{"formula": "Ag6CaO8", "sg": "Fm-3m, #225", "xc": "r2SCAN", "energy above hull (E_hull) [meV/atom]": 32, "energy of cohesion [eV atom⁻¹]": 3.37, "electronic density of states at the Fermi level N(EF) [per eV per atom]": 0.50, "bare linear specific-heat coefficient γb [mJ/(mol K²)]": 17.5, "density [g cm⁻³]": 5.56}
{"formula": "CaCu2Ge2", "sg": "I4/mmm", "xc": "r2SCAN", "heat capacity at constant volume (50 K) [J/(mol K)]": 37.0, "heat capacity at constant volume (100 K) [J/(mol K)]": 82.5, "heat capacity at constant volume (200 K) [J/(mol K)]": 111.0, "heat capacity at constant volume (298 K) [J/(mol K)]": 118.5, "heat capacity at constant volume (600 K) [J/(mol K)]": 123.0, "heat capacity at constant volume (1000 K) [J/(mol K)]": 124.0}